Calculated properties

| Compound | Space group | Method | Remark | K/G | Longitudinal wave velocity [km/s] | Shear-wave speed cs [km/s] | Debye sound velocity vD [km/s] | θD [K] | Minimum phonon thermal conductivity [W/(m K)] |
|---|---|---|---|---|---|---|---|---|---|
| InAu2Sr5 | I4/mcm, tetragonal | r2SCAN | metallic, and in good metals electrons carry most of the heat | 2.34 | 2.87 | 1.50 | 1.67 | 152 | 0.30 |